Calculated properties

| crystal | space group | theory | result |
|---|---|---|---|
| Ba8O2Pt | C2/m | r²SCAN+rVV10 | modulus of rigidity 5.5 GPa; E-modulus 14.2 GPa; Poisson's ratio ν 0.28; calculated density 4.08 g/cm^3; inverse volume compressibility 10.5 GPa; universal anisotropy 1.7 |
| Ca2InNSb | P4/mmm | r2SCAN | modulus of rigidity 42.6 GPa; E-modulus 104 GPa; Poisson's ratio ν 0.22; calculated density 4.95 g/cm^3; inverse volume compressibility 61.9 GPa; universal anisotropy 0.03 |
| AgGeSn2Te4 | P2/m | r²SCAN+rVV10 | modulus of rigidity 27.0 GPa; E-modulus 69.6 GPa; Poisson's ratio ν 0.29; calculated density 6.89 g/cm^3; inverse volume compressibility 54.7 GPa; universal anisotropy 1.5 |
| Cu2MgSnTe4 | I-42m | r²SCAN+rVV10 | modulus of rigidity 19 GPa; E-modulus 51 GPa |